Computed values

HSE06 gives trigonal Ca2BaP2 (10-10) (P-3m1, #164) (terminated by half a layer of Ba, with CaP beneath, from the bulk band edges) a surface electron affinity of 1.11 eV. r²SCAN predicts that AcPtAl2Ge (I4mm) has a resistivity times mean free path along worst axis of 25.5 ×10⁻¹⁶ Ω m².